Within HSE, W on Nb's site in amorphous Nb2O5 (mean over sites) (remark: this method failed its lab check; a learned potential made the glass; only 1 of 6 sites gave a value) is found to have an effective on-site correlation energy U at charge -1 of -0.30 eV.
Within HSE, an interstitial calcium atom in a-Al–O (40 at.% Al and 60 at.% O) (site average) (remark: this method failed its lab check; a learned potential made the glass; only 1 of 6 sites gave a value) is found to have an effective on-site correlation energy U at charge +1 of 0.11 eV.
A fluorine-for-oxygen substitution in a-Al–N–O (42.9 at.% Al, 14.3 at.% N and 42.9 at.% O) (site average) was studied in HSE (remark: this method failed its lab check in oxides; a learned potential made the glass; only 2 of 6 sites gave a value), where its effective on-site correlation energy U at charge 0 equals -0.82 eV.
An interstitial gold atom in a-Ti–O (33.3 at.% Ti and 66.7 at.% O) (site average) was studied in HSE (remark: this method failed its lab check; a learned potential made the glass; only 1 of 6 sites gave a value), where its effective on-site correlation energy U at charge +1 equals 2.34 eV and its effective on-site correlation energy U at charge 0 equals -0.53 eV.
An iron-for-silicon substitution in a-Si–N–O (40 at.% Si, 40 at.% N and 20 at.% O) (site average) was studied in HSE (remark: this method failed its lab check in oxides; a learned potential made the glass), where its effective on-site correlation energy U at charge -1 equals 2.29 eV.
Within HSE, interstitial C in amorphous Si4O5N2 (mean over sites) (remark: this method failed its lab check in oxides; a learned potential made the glass; HSE06 spreads holes too much in silica) is found to have an effective on-site correlation energy U at charge +1 of -0.60 eV and an effective on-site correlation energy U at charge -1 of 0.87 eV.
An interstitial titanium atom in a-Si–O (33.3 at.% Si and 66.7 at.% O) (site average) was studied in HSE (remark: this method failed its lab check; a learned potential made the glass; HSE06 spreads holes too much in silica), where its effective on-site correlation energy U at charge +1 equals 0.69 eV.
Within HSE, an iron-for-indium substitution in a-In–Ga–Zn–O (14.3 at.% In, 14.3 at.% Ga, 14.3 at.% Zn and 57.1 at.% O) (site average) (remark: this method failed its lab check; a learned potential made the glass) is found to have an effective on-site correlation energy U at charge 0 of 2.30 eV.